Computed values

We ran PET-OMat-S (machine-learned potential) on FeZnPb$_2$O$_6$ in R3 (-1.5% uniaxial strain along [0001]) and found that its energy relative to the unstrained cell is 1.277 meV/atom and its uniaxial stress, positive in tension is -2.034 GPa.